| Compound | Space group | System | Theory | Remark | Result | expt. |
|---|---|---|---|---|---|---|
| tetragonal VCr<sub>2</sub>Mn | I4/mmm, tetragonal | - | DFT-r2SCAN | - | imaginary part of the interband dielectric function at 0.5 eV 21; imaginary part of the interband dielectric function at 0.75 eV 20; imaginary part of the interband dielectric function at 1 eV 21; imaginary part of the interband dielectric function at 1.25 eV 26; imaginary part of the interband dielectric function at 1.5 eV 23; imaginary part of the interband dielectric function at 2 eV 30 | - |
| triclinic Ni(PF<sub>6</sub>)<sub>2</sub> | P-1, triclinic | - | r2SCAN+U+rVV10 | - | stiffness coefficient c<sub>24</sub> 0.5 GPa; stiffness coefficient c<sub>25</sub> 1.8 GPa; stiffness coefficient c<sub>26</sub> 2.0 GPa; stiffness coefficient c<sub>34</sub> -0.5 GPa; stiffness coefficient c<sub>35</sub> -3.3 GPa; stiffness coefficient c<sub>36</sub> 3.7 GPa | - |
| V₄InSiC₂ | P-6m2 | - | DFT-r2SCAN | - | ρ<sub>calc</sub> 6.298 g/cc; average nearest-neighbor distance 2.197 Å; a-axis lattice constant 2.983 Å; lattice parameter c 12.68 Å; mean Si-site bond distance (CN = 12) 2.758 Å | - |
| CsGdMo2O8 | P2/c | at 300 K | DFT-r2SCAN | - | grain-interior phonon thermal conductivity parallel to a at 100 nm grain size 0.47 W/m-K; b-axis κ<sub>ph</sub> within one 100 nm crystallite 1.1 W/m-K; lattice thermal conductivity κ<sub>L</sub> of an individual 100 nm crystallite along the c axis 1.5 W/m-K | - |
| GaPO4 | R-3 | - | DFT-r2SCAN | - | electron occupation of the 2p subshell per oxygen atom 5.0; band center ε_2p − E<sub>VBM</sub> of occupied O states -2.41 eV | - |
| BaTa2F12 | P1 | - | DFT-r2SCAN | - | Fröhlich α (electrons) 31.4; Fröhlich coupling constant α for holes 30.3; ⟨ħω_LO⟩ 38 meV | - |
| La2GaNiO6 | R-3 | - | DFT-r2SCAN | - | net spin moment 0.10 μB per atom | - |
| tetragonal Sc<sub>4</sub>PdIn<sub>3</sub> | P4/mmm, tetragonal | - | DFT-r2SCAN | - | electron occupation of the 5p subshell per indium atom 2.5; E<sub>F</sub>-referenced center of mass of the occupied In 5p partial DOS -2.54 eV | - |
| Pt2Se3S | P-3m1 | - | r2SCAN+rVV10 | - | calculated minimum direct band gap with spin-orbit coupling 0.50 eV | - |
| tetragonal V<sub>5</sub>Ge<sub>3</sub> | I4/mcm, tetragonal | - | OFR2 | - | ΔE<sub>f</sub> -0.39 eV per atom | formation enthalpy -331.8 kJ/mol (tetragonal, 298 K) |
| monoclinic Rb<sub>2</sub>Pu<sub>2</sub>ZrS<sub>6</sub> | C2/m, monoclinic | - | r2SCAN+rVV10 | - | V<sub>zz</sub>(Rb) -5.46 ×10²¹ V/m²; EFG asymmetry parameter η at the Rb site 0.13; Rb quadrupolar coupling constant C<sub>Q</sub> (absolute value) 17.6 MHz; position of the highest-frequency peak in the rubidium NQR spectrum 8.84 MHz; V<sub>zz</sub>(Zr) -1.04 ×10²¹ V/m²; EFG asymmetry parameter η at the Zr site 0.17 | - |
| trigonal In<sub>2</sub>WO<sub>4</sub> | P-3m1, trigonal | - | r2SCAN+U | has imaginary modes | clamped-ion dielectric permittivity ε(∞) 4.98; refr. index 2.23; Δn 0.121; reflectance in the transparent region below the gap 0.145; electronic contribution to the polarizability 18.4 Å³ per formula unit; highest polar LO phonon frequency 933 cm^-1 | - |